Computed values

1. monoclinic La4AuTeSe2 (space group P2/m): r2SCAN+rVV10 Te 5s PDOS per atom integrated over occupied states 1.5, occupied Te 5s band centre relative to E_F -11.96 eV, Te 5p PDOS per atom integrated over occupied states 4.3, occupied Te 5p band centre relative to E_F -3.68 eV, Se 4p PDOS per atom integrated over occupied states 4.5, occupied Se 4p band centre relative to E_F -4.19 eV
2. orthorhombic Cr3Ta8O24 (space group Pmm2): r2SCAN+U Cr 3d PDOS per atom integrated over occupied states 4.1, occupied Cr 3d band centre relative to E_F -4.28 eV, Ta 5d PDOS per atom integrated over occupied states 2.3, occupied Ta 5d band centre relative to E_F -6.96 eV, O 2p PDOS per atom integrated over occupied states 4.9, occupied O 2p band centre relative to E_F -5.82 eV